Task: estimate the HSE06 result for NaAgIn2S4 (I-4) (on the lattice of NaAgGa2S4).
Answer: theoretical VBM–CBM gap 2.47 eV